HfPbPd [#216]; DFT-PBEsol (remark: doubtful); average high-frequency dielectric constant 21.92; isotropically averaged refractive index n(λ → ∞) 4.682
SrCAs2 [R-3m]; DFT-PBEsol (remark: doubtful); average high-frequency dielectric constant 9.605; isotropically averaged refractive index n(λ → ∞) 3.099
AlBP2 [P3m1]; DFT (LDA) (remark: doubtful); average high-frequency dielectric constant 10.05; isotropically averaged refractive index n(λ → ∞) 3.171
rutile (titanium dioxide); DFT-PBE; average high-frequency dielectric constant 7.924; isotropically averaged refractive index n(λ → ∞) 2.815; vs lab value: electronic permittivity = 7 (rutile), refractive index = 2.616 (rutile, at 589 nm, lower of two principal indices)
FI3Rb4 [#221]; DFT-PBEsol; average high-frequency dielectric constant 2.636; isotropically averaged refractive index n(λ → ∞) 1.624; birefringence n∥ − n⊥ relative to the optic axis 0.000
ordered Sc0.5In0.5N [#123]; DFT-PBEsol (remark: doubtful); average high-frequency dielectric constant 10.68; average lattice thermal conductivity at 300 K 15.37 W/mK; lattice contribution to the thermal conductivity normal to the c axis at 300 K 16.51 W/mK; κL along the c axis at 300 K 13.09 W/mK; average κL at 300 K (isotopically pure) 15.38 W/mK; isotropically averaged refractive index n(λ → ∞) 3.268